First-principles data

Task: estimate the PBEsol result for BCoNb (space group P6̄2m, No. 189) (compare: mixture).
Answer: volume in PBEsol 10.72 Å³ per atom, formation energy in PBEsol -0.609 eV per atom and largest moment on an atom in PBEsol 0.52 μB